Simulation summary

According to r2SCAN meta-GGA, Sc5CS5 (C2/m) has an Im ε_inter at ħω = 3 eV of 5.1 and an Im ε_inter at ħω = 5 eV of 7.6.
According to r2SCAN meta-GGA, Cs2YCd3F12 (R-3m) has an Im ε_inter at ħω = 0.5 eV of 6.8, an Im ε_inter at ħω = 0.75 eV of 0.11, an Im ε_inter at ħω = 1 eV of 0.13, an Im ε_inter at ħω = 1.25 eV of 0.48, an Im ε_inter at ħω = 1.5 eV of 0.55 and an Im ε_inter at ħω = 2 eV of 0.53.
At the r2SCAN meta-GGA level, Mg4NiPt5 (P4/mmm) shows an Im ε_inter at ħω = 0.5 eV of 50, an Im ε_inter at ħω = 0.75 eV of 26, an Im ε_inter at ħω = 1 eV of 24, an Im ε_inter at ħω = 1.25 eV of 27, an Im ε_inter at ħω = 1.5 eV of 25 and an Im ε_inter at ħω = 2 eV of 18.
At the r2SCAN meta-GGA level, Ca2NiRh3Sn4 (P-4m2) shows an Im ε_inter at ħω = 3 eV of 6.7 and an Im ε_inter at ħω = 5 eV of 6.3.
At the r2SCAN meta-GGA level, Mg2PdGa6 (C2/m) shows an Im ε_inter at ħω = 3 eV of 14 and an Im ε_inter at ħω = 5 eV of 4.5.
According to r2SCAN meta-GGA, La2Ir2Pt2P3 (I-4m2) has an Im ε_inter at ħω = 3 eV of 14 and an Im ε_inter at ħω = 5 eV of 11.
According to r2SCAN meta-GGA, CaSc4Cu5 (P4/mmm) has an Im ε_inter at ħω = 3 eV of 7.2 and an Im ε_inter at ħω = 5 eV of 7.3.
At the r2SCAN meta-GGA level, LaAg2Zn3 (P6/mmm) shows an Im ε_inter at ħω = 0.5 eV of 70, an Im ε_inter at ħω = 0.75 eV of 55, an Im ε_inter at ħω = 1 eV of 31, an Im ε_inter at ħω = 1.25 eV of 23, an Im ε_inter at ħω = 1.5 eV of 20 and an Im ε_inter at ħω = 2 eV of 19.